triclinic Ta$_{2}$SnS$_{6}$ (space group P$\bar{1}$, triclinic)
functional: r²SCAN+D3(BJ)
volume of the unit cell: 396.9 Å³
number of formula units Z: 2